At the r²SCAN+rVV10 level, Tl2GdO2Cl (space group P-3m1) shows a magnetic moment of 0.00 μB per formula unit.
At the r²SCANh level, Zn12Ge5O20(CO4) (space group #1) shows a total spin moment per formula unit of 0.00 μB.
According to DFT-PBE, Tl4SnSe3 (space group #140) has a net magnetic moment of 0.00 μB/formula unit.
At the r²SCAN+U level, manganous sulfate (space group #88) shows a total magnetic moment of 0.00 μB/formula unit.
According to DFT-r2SCAN, Sc2PdGe (space group #11) has a total spin moment of 0.00 μB per formula unit.
According to OFR2, A15 V3Sn (space group #223) has a total spin moment per formula unit of 0.00 μB.
According to r²SCAN+rVV10, Ca3Bi4Cr2O19 (space group #148) has a net moment of 0.00 μB/formula unit.
According to DFT-HSE06, SrZnSbF (space group #129) has a net moment of 0.00 μB per formula unit.
At the DFT-r2SCAN level, MgBe2(PO4)2 (space group #14) shows a total spin moment of 0.00 μB per formula unit.
At the LAK level, Sr4GeSi (space group R-3m) shows a total magnetic moment of 0.00 μB per formula unit.
According to DFT-HSE06, LuAl3C3 (space group #148) has a total spin moment of 0.00 μB per formula unit.
According to r²SCAN+rVV10, TmAgTe2 (space group R3m) (remark: 4f moments left out) has a net moment of 0.00 μB per formula unit.
At the DFT-PBE level, LaAgPb (space group #216) shows a magnetic moment of 0.00 μB/formula unit.
At the DFT-r2SCAN level, LuCoAl2 (space group #63) shows a net moment per formula unit of 0.00 μB.
At the DFT-r2SCAN level, Nb10O23 (space group #12) (remark: the magnetic order is undecided) shows a magnetic moment of 1.13 μB/formula unit.
According to r²SCAN+rVV10, Na3SmSb2 (space group #206) (remark: 4f moments left out) has a magnetic moment of 0.00 μB per formula unit.
At the r²SCAN+rVV10 level, tsumoite (bismuth monotelluride) shows a magnetic moment per formula unit of 0.00 μB.
According to r²SCAN+rVV10, MnZn2P2 (space group #43) has a magnetic moment per formula unit of 0.00 μB.
At the DFT-PBE level, YNiGa (space group #62) shows a net moment of 0.00 μB per formula unit.
According to r²SCAN+rVV10, Cd4TeS3 (space group #31) has a net moment of 0.00 μB/formula unit.
At the DFT-r2SCAN level, Y2Bi2O7 (space group #4) shows a net moment of 0.00 μB per formula unit.
According to HSEsol, Cs20BiAs3S16F8 (space group #1) has a net magnetic moment per formula unit of 0.00 μB.
At the DFT-r2SCAN level, LiSb3O8 (space group #14) shows a magnetic moment per formula unit of 0.00 μB.
According to DFT-HSE06, AgMg2GaSe4 (space group I-42m) has a net magnetic moment of 0.00 μB per formula unit.
At the r²SCAN+D3(BJ) level, Hf2VS4Se2 (space group #8) (remark: another spin order may be lower) shows a net magnetic moment per formula unit of 1.07 μB.
According to DFT-r2SCAN, Hf3ZrFe4 (space group #123) has a net moment of 0.00 μB/formula unit.
According to DFT-r2SCAN, Sr2LuF7 (space group #107) has a net magnetic moment of 0.00 μB per formula unit.
According to DFT-r2SCAN, Cu3Se2Cl2 (space group #10) has a magnetic moment per formula unit of 0.33 μB.
According to DFT-r2SCAN, Ho2Ni2In (space group #127) (remark: 4f moments left out) has a net moment per formula unit of 0.00 μB.
According to r²SCAN+D4, CuAlO(OH)2 (space group #4) has a net moment of 0.00 μB/formula unit.
According to DFT-r2SCAN, Sr2ZnWO6 (space group P21/c) has a magnetic moment per formula unit of 0.00 μB.
At the r²SCAN+U level, ferrous aluminate (space group #6) shows a total magnetic moment of 0.00 μB/formula unit.